{"compound": "PtGe", "space_group": "P213", "method": "DFT (PBEsol)", "cell volume V (8 atoms) [Å³]": 128.5}
{"compound": "SnHgAs2", "space_group": "No. 122", "method": "DFT (r2SCAN)", "cell volume V [Å³]": 456.5, "number of formula units Z": 4}
{"compound": "Al6N2P2SbAs", "space_group": "P1", "method": "DFT (r2SCAN)", "cell volume V (Z = 1) [Å³]": 214.8}
{"compound": "KNp3O9", "space_group": "Pm", "method": "DFT (r2SCAN)", "cell volume V (Z = 1) [Å³]": 231.4}
{"compound": "Sn4CdSe5", "space_group": "No. 87", "method": "DFT (r2SCAN)", "cell volume V [Å³]": 532.4, "number of atoms in the cell": 20, "volume per atom [Å³]": 26.62}
{"compound": "Al3AgTi2", "space_group": "No. 194", "method": "EAM (force field)", "remark": "doubtful: it relaxed to a cell whose proportions differ from the given one's by over 8%", "cell volume V (Z = 2) [Å³]": 210.2, "volume per atom [Å³]": 17.51}
{"compound": "PbLa2I2", "space_group": "No. 164", "method": "rVV10", "cell volume V [Å³]": 205.7, "number of formula units Z": 1}
{"compound": "Eu2Ca4Sn3Pb5", "space_group": "C2", "method": "DFT (r2SCAN)", "cell volume V (Z = 2) [Å³]": 906.3}
{"compound": "CuMgY", "space_group": "No. 189", "method": "DFT (r2SCAN)", "cell volume V [Å³]": 192.0, "number of atoms in the cell": 9}
{"compound": "Sn2ZrS3Se3", "space_group": "No. 8", "method": "rev-vdW-DF2", "cell volume V (Z = 2) [Å³]": 442.5}
{"compound": "W2Rh2CuAl3", "space_group": "P4mm", "method": "vdW-DF-cx", "cell volume V [Å³]": 115.6, "number of atoms in the cell": 8}
{"compound": "nitrogen", "space_group": "No. 167", "method": "PET-MAD-S 1.6+D3(BJ) (machine-learned potential)", "cell volume V (hexagonal axes, 48 atoms) [Å³]": 1016}
{"compound": "Al6MoZr", "space_group": "No. 123", "method": "hybrid DFT (HSE06)", "cell volume V [Å³]": 127.7, "number of formula units Z": 1}
{"compound": "ZrTaHf", "space_group": "No. 129", "method": "DFT (PBEsol)", "cell volume V [Å³]": 121.3, "number of formula units Z": 2}
{"compound": "tantalum monocarbide", "space_group": "No. 189", "method": "DFT (r2SCAN)", "cell volume V [Å³]": 73.02, "number of atoms in the cell": 6, "volume per atom [Å³]": 12.17}
{"compound": "Cu3K3Sb2", "space_group": "No. 166", "method": "r²SCAN+rVV10", "cell volume V (hexagonal axes) [Å³]": 656.4, "number of atoms in the cell": 24}
{"compound": "delafossite copper indium oxide", "method": "DFT (r2SCAN)", "cell volume V (hexagonal axes, Z = 3) [Å³]": 164.2}
{"compound": "Zn2HgCdTeSe3", "space_group": "No. 8", "method": "MACE-MPA-0+D3(BJ) (machine-learned potential)", "cell volume V [Å³]": 436.2, "number of atoms in the cell": 16}
{"compound": "AlHfSi", "space_group": "No. 189", "method": "DFT (r2SCAN)", "cell volume V (Z = 3) [Å³]": 147.4}
{"compound": "AlPtNiSc", "space_group": "No. 216", "method": "DFT (r2SCAN)", "cell volume V [Å³]": 237.6, "number of formula units Z": 4}
{"compound": "Al3Rh4Mg", "space_group": "No. 65", "method": "DFT (r2SCAN)", "cell volume V [Å³]": 215.6, "number of formula units Z": 2}
{"compound": "IrNi2La2", "space_group": "No. 12", "method": "DFT (r2SCAN)", "cell volume V (10 atoms) [Å³]": 207.3}
{"compound": "magnesium hafnate", "space_group": "No. 161", "method": "hybrid DFT (HSE06)", "cell volume V (hexagonal axes, 30 atoms) [Å³]": 341.1, "volume per atom [Å³]": 11.37}
{"compound": "K2LuInO4", "space_group": "P2/m", "method": "DFT (PBEsol)", "cell volume V (Z = 1) [Å³]": 117.7}
{"compound": "PtMgCuO4", "space_group": "No. 74", "method": "r²SCAN+U", "cell volume V (Z = 4) [Å³]": 314.2}
{"compound": "TiGeWO6", "space_group": "Cc", "method": "r²SCANh", "cell volume V (Z = 4) [Å³]": 447.1, "volume per atom [Å³]": 12.42}
{"compound": "GaKC", "space_group": "No. 194", "method": "SG4", "cell volume V [Å³]": 106.5, "number of atoms in the cell": 6}
{"compound": "iron", "space_group": "No. 225", "method": "PET-MAD-S 1.6 (machine-learned potential)", "cell volume V [Å³]": 39.26, "number of atoms in the cell": 4, "volume per atom [Å³]": 9.815}
{"compound": "RhBa2I2", "space_group": "No. 166", "method": "vdW-DF3-opt2", "cell volume V (hexagonal axes) [Å³]": 587.2, "number of formula units Z": 3, "volume per atom [Å³]": 39.15}
{"compound": "Al2Pt4Y3", "space_group": "No. 12", "method": "DFT (r2SCAN)", "cell volume V (18 atoms) [Å³]": 366.3, "volume per atom [Å³]": 20.35}
{"compound": "Zr2CeO6", "space_group": "No. 29", "method": "DFT (r2SCAN)", "cell volume V [Å³]": 438.1, "number of formula units Z": 4}
{"compound": "Gd3YSc4O12", "space_group": "Pm", "method": "SevenNet-l3i5+D3(BJ) (machine-learned potential)", "cell volume V (20 atoms) [Å³]": 249.3, "volume per atom [Å³]": 12.46}